In5GaF8 [I-4] | r²SCAN | energy above the ground-state hull 87 meV/atom | cohesive energy (E_coh) 3.64 eV/atom | crystal density 4.74 g/cm3
orthorhombic FeZr2F11 [No. 72] | r2SCAN+U | energy above the ground-state hull 102 meV/atom | crystal density 3.90 g/cm3
triclinic C13H18N6O [No. 2] | r2SCAN+rVV10 | energy above the ground-state hull 214 meV/atom | cohesive energy (E_coh) 4.66 eV/atom | crystal density 1.41 g/cm3
triclinic RbKFe2Br8 [No. 2] | r2SCAN+U+rVV10 | energy above the ground-state hull 31 meV/atom | crystal density 3.37 g/cm3
Na2TlCl5 [Cmcm] | r2SCAN+rVV10 | energy above the ground-state hull 42 meV/atom | cohesive energy (E_coh) 2.90 eV/atom | crystal density 3.10 g/cm3 | formation energy with SOC -1.490 eV/atom
RbCrVI6 [P312] | r2SCAN+U+rVV10 | energy above the ground-state hull 46 meV/atom | crystal density 4.34 g/cm3 | formation energy with SOC -0.829 eV/atom
monoclinic Tl2Fe2Cl7 [No. 8] | r2SCAN+U+rVV10 | energy above the ground-state hull 86 meV/atom | crystal density 3.88 g/cm3 | formation energy with SOC -1.046 eV/atom
tetragonal ordered Ba0.75Sr0.25Cl2 [No. 139] | r2SCAN+rVV10 | energy above the ground-state hull 22 meV/atom | cohesive energy (E_coh) 4.58 eV/atom | crystal density 3.47 g/cm3
monoclinic Rb2BaUSe4 [No. 10] | r2SCAN+rVV10 | energy above the ground-state hull 11 meV/atom | cohesive energy (E_coh) 4.35 eV/atom | crystal density 5.20 g/cm3 | formation energy with SOC -1.766 eV/atom
monoclinic BaAgAsTe3 [No. 11] | r2SCAN+rVV10 | energy above the ground-state hull 66 meV/atom | cohesive energy (E_coh) 3.35 eV/atom | crystal density 6.37 g/cm3 | formation energy with SOC -0.681 eV/atom
monoclinic Tl2CoCl2F2 [No. 12] | r2SCAN+U+rVV10 | energy above the ground-state hull 43 meV/atom | crystal density 6.44 g/cm3 | formation energy with SOC -1.569 eV/atom
tetragonal Ba2Cu3O4F2 [No. 139] | r2SCAN+U | energy above the ground-state hull 30 meV/atom | crystal density 5.87 g/cm3
orthorhombic CeY2NpO8 [No. 47] | r²SCAN | energy above the ground-state hull 10 meV/atom | cohesive energy (E_coh) 6.86 eV/atom | crystal density 7.45 g/cm3 | formation energy with SOC -3.605 eV/atom
trigonal MgHgNpI6 [No. 149] | r2SCAN+rVV10 | energy above the ground-state hull 143 meV/atom | cohesive energy (E_coh) 2.75 eV/atom | crystal density 5.10 g/cm3 | formation energy with SOC -0.927 eV/atom
monoclinic Sr2Ni(PO4)2 [No. 14] | r2SCAN+U | energy above the ground-state hull 0.0 meV/atom | crystal density 4.04 g/cm3
tetragonal Cs3In5Ga4 [No. 119] | r²SCAN | energy above the ground-state hull 0.0 meV/atom | cohesive energy (E_coh) 2.37 eV/atom | crystal density 5.54 g/cm3
Ca2RuH6 [Fm-3m] | r²SCAN | energy above the ground-state hull 0.0 meV/atom | cohesive energy (E_coh) 3.43 eV/atom | crystal density 3.35 g/cm3; vs expt.: density 3.32 g/cm³ (fluorite-type metal lattice)
monoclinic C15H17N3O4S [No. 4] | r2SCAN+rVV10 | energy above the ground-state hull 296 meV/atom | cohesive energy (E_coh) 4.75 eV/atom | crystal density 1.51 g/cm3
monoclinic K5US5 [No. 12] | r2SCAN+rVV10 | energy above the ground-state hull 42 meV/atom | cohesive energy (E_coh) 3.86 eV/atom | crystal density 2.93 g/cm3 | formation energy with SOC -1.501 eV/atom
triclinic TiTaV2O6 [No. 1] | r2SCAN+U | energy above the ground-state hull 22 meV/atom | crystal density 6.42 g/cm3 | formation energy with SOC -2.794 eV/atom
C13H11NSSe [P-1] | r2SCAN+rVV10 | energy above the ground-state hull 273 meV/atom | cohesive energy (E_coh) 4.95 eV/atom | crystal density 1.72 g/cm3
triclinic C11H13N3O3 [No. 2] | r2SCAN+rVV10 | energy above the ground-state hull 203 meV/atom | cohesive energy (E_coh) 4.85 eV/atom | crystal density 1.44 g/cm3
K6CdTe4 [P63mc] | r2SCAN+rVV10 | energy above the ground-state hull 0.0 meV/atom | cohesive energy (E_coh) 2.69 eV/atom | crystal density 3.29 g/cm3 | formation energy with SOC -1.147 eV/atom
BiAtBr4 [C2/c] | r2SCAN+rVV10 | energy above the ground-state hull 51 meV/atom | crystal density 5.18 g/cm3 | formation energy with SOC -0.492 eV/atom
monoclinic Tl2Pb3NpSe6 [No. 12] | r2SCAN+rVV10 | energy above the ground-state hull 18 meV/atom | cohesive energy (E_coh) 3.78 eV/atom | crystal density 8.13 g/cm3
TlAsBr4 [C2/c] | r2SCAN+rVV10 | energy above the ground-state hull 34 meV/atom | cohesive energy (E_coh) 2.50 eV/atom | crystal density 5.11 g/cm3 | formation energy with SOC -0.577 eV/atom
orthorhombic AgCuVO4 [No. 62] | r2SCAN+U | energy above the ground-state hull 8 meV/atom | crystal density 5.68 g/cm3
orthorhombic Ba5(BO3)3(CN) [No. 20] | r²SCAN | energy above the ground-state hull 20 meV/atom | cohesive energy (E_coh) 6.22 eV/atom | crystal density 4.77 g/cm3
orthorhombic In3Ti2Cl9 [No. 36] | r2SCAN+U+rVV10 | energy above the ground-state hull 0.0 meV/atom | crystal density 3.44 g/cm3
orthorhombic KHgRhF6 [No. 74] | r²SCAN | energy above the ground-state hull 58 meV/atom | cohesive energy (E_coh) 3.33 eV/atom | crystal density 5.06 g/cm3 | formation energy with SOC -1.994 eV/atom
rhombohedral CuFe3Cr8S16 [No. 160] | r²SCAN | energy above the ground-state hull 2 meV/atom | cohesive energy (E_coh) 4.26 eV/atom | crystal density 3.93 g/cm3
monoclinic NH4La(C2O4)2 [No. 14] | r2SCAN+rVV10 | energy above the ground-state hull 50 meV/atom | cohesive energy (E_coh) 5.47 eV/atom | crystal density 2.94 g/cm3